Task: estimate the SevenNet-0 (machine-learned potential) result for Al1 As2 Ga1 [P3m1, no. 156].
Answer: unit-cell volume 284.3 Å³, number of formula units Z 3 and volume per atom 23.69 Å³

Task: estimate the PBEsol result for Ag1 Se2 Tl1 [R-3m, no. 166].
Answer: unit-cell volume (hexagonal axes) 270.7 Å³, number of formula units Z 3 and volume per atom 22.56 Å³

Task: estimate the PBE result for Cd1 Ir1 Y2 [Fm-3m, no. 225].
Answer: unit-cell volume 362.7 Å³, number of atoms in the cell 16 and volume per atom 22.67 Å³

Q: What does PBEsol give for Al1 As1 Ga3 Sb3 [Pm, no. 6]?
A: The unit-cell volume is 217.5 Å³ and the number of atoms in the cell is 8.

Q: What does WC give for CuSbTe2 [Cmmm]?
A: The unit-cell volume (8 atoms) is 197.8 Å³.

Task: estimate the r2SCAN result for Be2 Ra1 S3 [Cmcm, no. 63].
Answer: unit-cell volume (Z = 4) 504.7 Å³

Q: What does HSE06 give for Mg1 S2 Zn1 [Pna2_1, no. 33]?
A: The unit-cell volume is 341.6 Å³ and the number of formula units Z is 4.

Task: estimate the r2SCAN+rVV10 result for tetragonal rubidium hexabromotellurate.
Answer: unit-cell volume 613.4 Å³, number of formula units Z 2 and volume per atom 34.08 Å³